- NiCoCr4S8 (space group F-43m): DFT-r2SCAN shear modulus 40.8 GPa, Young's modulus 106 GPa, Poisson ratio 0.30, density 4.00 g/cm³, hydrostatic bulk modulus 90.7 GPa, universal anisotropy index 0.25
- La3SnC (space group Pnma): DFT-r2SCAN shear modulus 20 GPa, Young's modulus 53 GPa
- BaSrW2O8 (space group I-4m2): DFT-r2SCAN shear modulus 17.6 GPa, Young's modulus 48.2 GPa, Poisson ratio 0.37, density 5.50 g/cm³, hydrostatic bulk modulus 60.5 GPa, universal anisotropy index 9.1
- PbB5O7F3 (space group Cmc21): DFT-r2SCAN shear modulus 28.3 GPa, Young's modulus 68.0 GPa, Poisson ratio 0.20, density 4.01 g/cm³, hydrostatic bulk modulus 32.8 GPa, universal anisotropy index 7.0
- Zr3RhZn2 (space group P4/mmm): DFT-r2SCAN shear modulus 38.6 GPa, Young's modulus 105 GPa, Poisson ratio 0.37, density 7.76 g/cm³, hydrostatic bulk modulus 131 GPa, universal anisotropy index 0.52
- Pt3Al7 (space group Im-3m): DFT-r2SCAN shear modulus 66.6 GPa, Young's modulus 172 GPa, Poisson ratio 0.29, density 7.71 g/cm³, hydrostatic bulk modulus 139 GPa, universal anisotropy index 0.19
- MoCoP2 (space group P63/mmc): DFT-r2SCAN shear modulus 131 GPa, Young's modulus 328 GPa
- Ti4ZnBi2 (space group I4/mcm): DFT-r2SCAN shear modulus 49 GPa, Young's modulus 123 GPa
- LaCuZn2 (space group Cmcm): DFT-r2SCAN shear modulus 26.7 GPa, Young's modulus 71.4 GPa, Poisson ratio 0.34, density 7.29 g/cm³, hydrostatic bulk modulus 72.6 GPa, universal anisotropy index 0.80
- GdMoO4Br (space group P-1): DFT-r2SCAN shear modulus 21 GPa, Young's modulus 56 GPa
- LaNi3Cu2 (space group Cmmm): DFT-r2SCAN shear modulus 55.3 GPa, Young's modulus 145 GPa, Poisson ratio 0.32, density 8.48 g/cm³, hydrostatic bulk modulus 131 GPa, universal anisotropy index 0.22
- CAsON2S2F5 (space group P21/c): r²SCAN+rVV10 shear modulus 7 GPa, Young's modulus 18 GPa
- In2GaS4 (space group Fd-3m): DFT-r2SCAN shear modulus 20.4 GPa, Young's modulus 55.8 GPa
- CaRhP (space group I41md): DFT-r2SCAN shear modulus 39.6 GPa, Young's modulus 106 GPa, Poisson ratio 0.34, density 5.06 g/cm³, hydrostatic bulk modulus 105 GPa, universal anisotropy index 0.16
- Ni5Pd4 (space group C2/m): DFT-r2SCAN shear modulus 65 GPa, Young's modulus 173 GPa
- Ca6ON2F3 (space group C2/m): DFT-r2SCAN shear modulus 23.8 GPa, Young's modulus 64.2 GPa, Poisson ratio 0.35, density 3.01 g/cm³, hydrostatic bulk modulus 68.2 GPa, universal anisotropy index 24